Values from experiment

KNbO3 (cubic perovskite, Pm-3m, 5 atoms per cell) | experimental | cell volume 64.87 Å³